DFT results

- La3BiAsO (P21/m), (100) surface, ending in La over As: r2SCAN+rVV10 work function 2.54 eV
- TiSc2B4O(0001) surface (R-3m): DFT (r2SCAN) work function 4.28 eV
- Hf5S8(0001) surface (R-3m), Hf-terminated, with 4 S beneath: DFT (r2SCAN) work function 2.81 eV
- RhMg2Ca8(001) surface (C2/m), 13.4 Å film: DFT (LDA) work function 1.97 eV
- Al16Rh7Hf6(111) surface (Fm-3m), terminated by 3 Al, with Rh4Al2 beneath: DFT (r2SCAN) work function 4.43 eV
- Sc2Pt4GaAl (P-3m1), (0001) surface, ending in half a plane of Pt over Ga: DFT (r2SCAN) work function 4.65 eV
- BiFeOTe2 (P1), (010) surface, ending in O over 2 Bi: DFT (r2SCAN) work function 3.97 eV
- InLa2Ge2(210) surface (P4/mbm), In-terminated, with Ge beneath: DFT (r2SCAN) work function 3.81 eV